At the r²SCAN level, NaP (P2_12_12_1) shows a net moment per formula unit of 0.00 μB. According to r2SCAN+U, KSr7Cu4(AsO4)7(SO4) (Pm) has a net moment per formula unit of 0.00 μB. At the r²SCAN level, NaHfON (P2_1/m) shows a net moment per formula unit of 0.00 μB. At the WC level, FeNiZn4Cd2 (P4/mmm) (remark: another spin order may be lower) shows a net moment per formula unit of 2.20 μB. At the r2SCAN+rVV10 level, AgIn3Sb2Te2 (Cm) shows a net moment per formula unit of 0.00 μB. According to r²SCAN, Ti6PdAu (F4132) (remark: the magnetic order is undecided) has a net moment per formula unit of 0.00 μB. According to r²SCAN, Y2S (P4/nmm) has a net moment per formula unit of 0.00 μB. According to r²SCAN, CrSi2-type HfSn2 has a net moment per formula unit of 0.00 μB. According to OFR2, FeCoNi2 (P4/mmm) has a net moment per formula unit of 5.62 μB. According to r²SCAN, Al3CrVSiO12 (P-1) has a net moment per formula unit of 0.00 μB. According to r²SCAN, Mn6C2O (Cmmm) (remark: another spin order may be lower) has a net moment per formula unit of 18.68 μB. At the r²SCAN level, Zr2Ti3Ir (R-3m) shows a net moment per formula unit of 0.00 μB. According to r²SCAN, V2SiB2 (P6_3/mmc) has a net moment per formula unit of 1.89 μB. According to HSE, Ba2B3S6Cl (R32) has a net moment per formula unit of 0.00 μB. According to r²SCAN, AlCrO3 (R-3) has a net moment per formula unit of 0.00 μB. According to MVS, Ir2Co3 (I4/mmm) (remark: another spin order may be lower) has a net moment per formula unit of 6.00 μB. At the r2SCAN+rVV10 level, BiGaHf2Ti4O16 (P2/c) shows a net moment per formula unit of 0.00 μB. At the PBEsol+SOC level, CaMnTeSO8 (P3m1) (remark: another spin order may be lower) shows a net moment per formula unit of 5.00 μB. At the r2SCAN+rVV10 level, Zn4P2S (P4_32_12) shows a net moment per formula unit of 0.00 μB. According to r²SCAN, HfOsB (Pnma) has a net moment per formula unit of 0.00 μB. At the r²SCAN level, BaAg2ZrSe4 (I222) shows a net moment per formula unit of 0.00 μB. At the r2SCAN+rVV10 level, RuPS (P2_1/c) shows a net moment per formula unit of 0.00 μB. According to r²SCAN, ZrNb3O6 (R-3) has a net moment per formula unit of 0.00 μB. According to r²SCAN, SrB2O4 (Pccn) has a net moment per formula unit of 0.00 μB.